{"formula": "C₂₄H₂₈N₂", "sg": "#2", "xc": "r2SCAN + spin-orbit coupling", "r2SCAN band gap with spin-orbit coupling [eV]": 1.67}
{"formula": "TiCrC", "sg": "R3m", "case": "(11-20) surface, 5.9 Å film", "xc": "PBEsol", "electronic density of states near the Fermi level (within about 0.2 eV) [states/eV per atom]": 0.874}
{"formula": "Cs₂ZrCl₆(110) [Fm-3m] with a Cu₂O(110) [Pn-3m] overlayer", "xc": "r2SCAN+rVV10 with HSE06 band edges", "valence band lineup (film measured from the substrate) [eV]": 3.32, "conduction band lineup (film measured from the substrate) [eV]": 0.353}
{"formula": "Zr-Fe-Au compound ZrFe₄Au", "sg": "#216", "xc": "r2SCAN", "density of states at the Fermi energy including spin-orbit interaction [per eV per atom]": 0.35}
{"formula": "Ti-In-Ga compound Ti₉In₂Ga", "sg": "#123", "xc": "r2SCAN", "average partial charge on titanium by Bader partitioning [e]": 0.58, "average partial charge on indium by Bader partitioning [e]": -1.73, "average partial charge on gallium by Bader partitioning [e]": -1.77}
{"formula": "Ba3Cu2Al7", "sg": "R-3m", "xc": "r2SCAN", "n(Ba 5p) per atom summed over filled states": 5.9, "DOS-weighted average of E − E_F over occupied Ba 5p states [eV]": -13.41, "n(Cu 3d) per atom summed over filled states": 9.7, "DOS-weighted average of E − E_F over occupied Cu 3d states [eV]": -3.37, "n(Al 3p) per atom summed over filled states": 2.5, "DOS-weighted average of E − E_F over occupied Al 3p states [eV]": -2.48}
{"formula": "calcium tantalum oxide Ca₂Ta₂O₇", "sg": "#12", "xc": "r2SCAN", "largest ω_LO among the polar modes [cm^-1]": 950}
{"formula": "rubidium silver europium fluoride Rb₂AgEuF₆", "sg": "#2", "xc": "r2SCAN", "energy above the hull (EAH) [meV atom⁻¹]": 52, "cohesive energy per atom [eV atom⁻¹]": 4.16, "density [g/cm3]": 4.80}
{"formula": "copper palladium sulfide CuPdS₂", "sg": "#53", "xc": "r2SCAN", "plasma frequency [eV]": 2.91, "Fermi velocity v_F (rms) [×10⁵ m/s]": 4.56, "electrical resistivity times electron MFP [×10⁻¹⁶ Ω m²]": 27.3, "ω_p,min [eV]": 2.37, "largest intraband plasma frequency [eV]": 3.37, "ρλ product along the best axis [×10⁻¹⁶ Ω m²]": 21.0}
{"formula": "V3SnC", "sg": "Cmcm", "xc": "r2SCAN", "stiffness matrix element C11 [GPa]": 270, "stiffness matrix element C12 [GPa]": 73.2, "stiffness matrix element C13 [GPa]": 76.9, "stiffness matrix element C22 [GPa]": 181, "stiffness matrix element C23 [GPa]": 104, "stiffness matrix element C33 [GPa]": 307}
{"formula": "ZnBiO₂F", "sg": "#99", "xc": "r2SCAN", "valence-band separation E_v1 − E_v2 [eV]": 1.43}
{"formula": "lithium barium technetium hydride LiBa₂TcH₆", "sg": "#164", "xc": "HSE06", "calculated band gap E_g [eV]": 2.52}